First-principles data

PbTaTi₂ (P4/mmm) by DFT-r2SCAN -> computed band gap 0.00 eV
Sn₃Ge (C2/m) by HISS -> computed band gap 0.00 eV
Rb2KZr2I7 (C2/c) by DFT-HSE06 -> computed band gap 1.01 eV
Nb2RuIrO8 (Imm2), +0.5% biaxial strain in the (001) plane by DFT-PBEsol -> computed band gap 0.00 eV
In₂MgSe₄ (I422) by HSE12s -> computed band gap 0.62 eV
AlKP (C2/m) by DFT-HSE06 -> computed band gap 1.11 eV
BaMnGa2Ge (P4/mmm) by DFT-r2SCAN -> computed band gap 0.00 eV
BaCaTi2O6 (Pmm2) by evGW0@r2SCAN -> computed band gap 4.43 eV
ZnSiO3 (R32), -1.5% biaxial strain in the (0001) plane, other dimensions held by HSE06@PBE -> computed band gap 5.60 eV
PdHgBi₂O₆ (R3) by DFT-r2SCAN -> computed band gap 0.61 eV
HfCoKS₃ (P2₁/m) by DFT-HSE06 -> computed band gap 1.24 eV
Ag₂RaO₄ (I4₁/a) by DFT-r2SCAN -> computed band gap 1.27 eV
Sc₂AsSb (Imma) by optPBE-vdW -> computed band gap 0.00 eV
MoZnN₂ (P6₃/mmc) by DFT-HSE06 -> computed band gap 0.98 eV
MoFe3Ni12 (P4/mmm) by DFT-HSE06 -> computed band gap 0.00 eV
purple plague (Al₂Au), +2% biaxial strain in the (111) plane by DFT (LDA) -> computed band gap 0.00 eV [expt.: unstrained Al2Au (Fm-3m): band gap = 0 eV (a metal, no gap)]
CeNaBrCl₄ (C2/m) by DFT-HSE06 -> computed band gap 2.60 eV
Pb3V4O3F19 (Cc) by DFT-HSE06 -> computed band gap 3.38 eV
PbN₂Cl₂ (C2/m) by r2SCAN+rVV10 -> computed band gap 3.37 eV
CH5NO2 (Pc), at 1 GPa by DD-RSH-CAM -> computed band gap 9.70 eV
alpha-GaLiO₂ by evGW0 -> computed band gap 7.16 eV [expt.: GaLiO2 (Pna21): band gap = 5.2 eV]
cubic Cu₃B₇O₁₃Cl boracite by DFT-HSE06 -> computed band gap 3.55 eV
RuB (P-6m2) by DFT-PBEsol -> computed band gap 0.00 eV
HgCdO2 (P4122) by DFT-HSE06 -> computed band gap 2.14 eV
Zr₂Ge, slab cut parallel to the (100) plane, about 8 Å thick, with Sb for the outermost Ge by HSEsol -> computed band gap 0.00 eV
Li₂Si₂O₅·10H₂O (Aea2) by DFT-HSE06 -> computed band gap 7.07 eV
Zn₂Si₂P₃Sb (C2) by M05 -> computed band gap 2.43 eV
PtCoP (P4/nmm) by DFT-HSE06 -> computed band gap 0.00 eV
Ti₂ZrPb₃O₉ (P4mm) by DFT-r2SCAN -> computed band gap 2.04 eV
Au₂ScSi (Cmcm) by DFT-PBEsol -> computed band gap 0.00 eV
ZrHf₂C₃ (I4/mmm) by DFT-HSE06 -> computed band gap 0.00 eV
C₇H₅NO₅ (P1̄) by DFT-HSE06 -> computed band gap 3.47 eV